Calculated properties

trigonal MgNb2Ru3 (0001) (P-3m1)
functional: DFT-r2SCAN
work function φ: 3.81 eV

monoclinic HfO2, H-Ba pair (H_{i}–Ba_{Hf})
functional: DFT-HSE06
magnetic moment (q = -1): 0 Bohr magnetons
magnetic moment (q = -3): 0 Bohr magnetons